## NbNiGe (space group Pnma), (210) surface, ending in Ge over Nb
r²SCAN results
work function φ: 4.58 eV

## Nb₄WSi₃ (space group I4/mcm, no. 140), (210)-oriented surface
r²SCAN results
work function φ: 4.27 eV

## A15 Cr₃Ge, (110)-oriented surface, Cr-terminated, with Cr and Cr beneath
r²SCAN results
work function φ: 3.99 eV

## TaNiGe (space group Pnma, no. 62), (001)-oriented surface, Ni-terminated, with Ge beneath
r²SCAN results
work function φ: 4.62 eV

## Gd₂RuB₆ (space group Pbam, no. 55), (010)-oriented surface, B-terminated, with B beneath
r²SCAN results
work function φ: 4.57 eV

## Ba₃CaIr₂O₉ (space group P-3m1, no. 164), (10-10)-oriented surface, terminated by a half layer of BaCaO, with 2 O beneath
r²SCAN results
work function φ: 2.58 eV

## SrZnGa (space group Imm2, no. 44), (100)-oriented surface, 9.2 Å slab
optB88-vdW results
work function φ: 3.57 eV

## Sr₂Ga₂Ge (space group C2/m, no. 12), (001)-oriented surface, 10.5 Å slab
vdW-DF-cx results
work function φ: 2.05 eV

## TiAs (space group P6₃/mmc, no. 194), (10-12)-oriented surface
r²SCAN results
work function φ: 3.59 eV

## Ag3AsSe4 (space group I-42m), (110) surface, ending in Se over 2 Ag
r2SCAN+rVV10 results
work function φ: 5.84 eV

## Rh2AlSi2 (space group P-3m1), (01-11) surface
r²SCAN results
work function φ: 4.64 eV

## Al₂Ti₅Si₂N₁₀ (space group P-3m1, no. 164), (0001)-oriented surface
r²SCAN results
work function φ: 3.15 eV

## NdRhSi3 (space group I4mm), (101) surface, ending in Si over Si and Rh
r²SCAN results
work function φ: 4.85 eV

## ordered TiGe₀.₂₅Si₁.₇₅ (space group I2₁2₁2₁, no. 24), (312)-oriented surface, Ti₂GeSi₃-terminated, with Ti₂Si₄ beneath
r²SCAN results
work function φ: 4.15 eV

## CuF₃ (space group C2/m, no. 12), free-standing 2D crystal, 1 layer thick
LDA results
remark: doubtful
work function φ: 9.13 eV

## hexagonal ReB₂, (10-10)-oriented surface
r²SCAN results
work function φ: 4.74 eV